Simulation summary

Ag3VTe4 [P-43m, no. 215] by r2SCAN+rVV10 -> vib. entropy (50 K) 76.8 J/(mol K), vib. entropy (100 K) 161.6 J/(mol K), vib. entropy (200 K) 278.4 J/(mol K), vib. entropy (298 K) 353.6 J/(mol K), vib. entropy (600 K) 490.4 J/(mol K), vib. entropy (1000 K) 592.0 J/(mol K)
lead chloride iodide (PbICl) [Pnma, no. 62] by r2SCAN+rVV10 -> vib. entropy (50 K) 38.1 J/(mol K), vib. entropy (100 K) 75.9 J/(mol K), vib. entropy (200 K) 123.0 J/(mol K), vib. entropy (298 K) 152.1 J/(mol K), vib. entropy (600 K) 203.7 J/(mol K), vib. entropy (1000 K) 241.8 J/(mol K)
double perovskite La2ZnIrO6 by r2SCAN -> vib. entropy (50 K) 19 J/(mol K), vib. entropy (100 K) 67 J/(mol K), vib. entropy (200 K) 161 J/(mol K), vib. entropy (298 K) 237 J/(mol K), vib. entropy (600 K) 394 J/(mol K), vib. entropy (1000 K) 517 J/(mol K)
Sr2InRuO6 [P21/c] by r2SCAN -> vib. entropy (50 K) 16 J/(mol K), vib. entropy (100 K) 61 J/(mol K), vib. entropy (200 K) 153 J/(mol K), vib. entropy (298 K) 228 J/(mol K), vib. entropy (600 K) 383 J/(mol K), vib. entropy (1000 K) 506 J/(mol K)
MoO2Cl2·H2O [Pmn21] by r2SCAN+rVV10 -> vib. entropy (50 K) 23.2 J/(mol K), vib. entropy (100 K) 60.8 J/(mol K), vib. entropy (200 K) 129.6 J/(mol K), vib. entropy (298 K) 182.4 J/(mol K), vib. entropy (600 K) 290.4 J/(mol K), vib. entropy (1000 K) 378.4 J/(mol K)
In2HfO5 [Pnma, no. 62] by r2SCAN -> vib. entropy (50 K) 15.2 J/(mol K), vib. entropy (100 K) 51.2 J/(mol K), vib. entropy (200 K) 121.6 J/(mol K), vib. entropy (298 K) 180.0 J/(mol K), vib. entropy (600 K) 302.4 J/(mol K), vib. entropy (1000 K) 400.0 J/(mol K)
Sr(BF4)3 [P63/m] by r2SCAN -> vib. entropy (50 K) 74 J/(mol K), vib. entropy (100 K) 166 J/(mol K), vib. entropy (200 K) 306 J/(mol K), vib. entropy (298 K) 411 J/(mol K), vib. entropy (600 K) 638 J/(mol K), vib. entropy (1000 K) 829 J/(mol K)
Cu2CdSiTeSe3 [Cm, no. 8] by r2SCAN -> vib. entropy (50 K) 48.0 J/(mol K), vib. entropy (100 K) 121.6 J/(mol K), vib. entropy (200 K) 230.4 J/(mol K), vib. entropy (298 K) 303.2 J/(mol K), vib. entropy (600 K) 438.4 J/(mol K), vib. entropy (1000 K) 539.2 J/(mol K)
AgZnMn4Se8 [F-43m, no. 216] by r2SCAN -> vib. entropy (50 K) 70 J/(mol K), vib. entropy (100 K) 200 J/(mol K), vib. entropy (200 K) 398 J/(mol K), vib. entropy (298 K) 528 J/(mol K), vib. entropy (600 K) 767 J/(mol K), vib. entropy (1000 K) 944 J/(mol K)
Hg2CdTeSe2 [Cmc2_1, no. 36] by r2SCAN+rVV10 -> vib. entropy (50 K) 82.2 J/(mol K), vib. entropy (100 K) 153.0 J/(mol K), vib. entropy (200 K) 244.8 J/(mol K), vib. entropy (298 K) 302.4 J/(mol K), vib. entropy (600 K) 405.6 J/(mol K), vib. entropy (1000 K) 481.2 J/(mol K)
PdGaCrO6 [P4_2nm, no. 102] by r2SCAN -> vib. entropy (50 K) 4.5 J/(mol K), vib. entropy (100 K) 23.4 J/(mol K), vib. entropy (200 K) 81.0 J/(mol K), vib. entropy (298 K) 137.7 J/(mol K), vib. entropy (600 K) 267.3 J/(mol K), vib. entropy (1000 K) 375.3 J/(mol K)
ErCrO3 [Pnma] by r2SCAN+U -> vib. entropy (50 K) 5.5 J/(mol K), vib. entropy (100 K) 21.0 J/(mol K), vib. entropy (200 K) 57.5 J/(mol K), vib. entropy (298 K) 91.0 J/(mol K), vib. entropy (600 K) 165.5 J/(mol K), vib. entropy (1000 K) 226.0 J/(mol K)